Formula & Symmetry & Method & Isochoric heat capacity (50 K) [J/(mol K)] & Isochoric heat capacity (100 K) [J/(mol K)] & Isochoric heat capacity (200 K) [J/(mol K)] & Isochoric heat capacity (298 K) [J/(mol K)] & Isochoric heat capacity (600 K) [J/(mol K)] & Isochoric heat capacity (1000 K) [J/(mol K)] & measured \\
\hline
magnesium iodate (Mg(IO3)2) & P2$_{1}$ & r2SCAN & 36.0 & 82.8 & 140.4 & 171.0 & 206.1 & 217.8 & Mg(IO3)2 (phase not stated): heat capacity = 51.18 cal/(mol K) (298 to 817 K, anhydrous; constant over 298-817 K, calorimetry) \\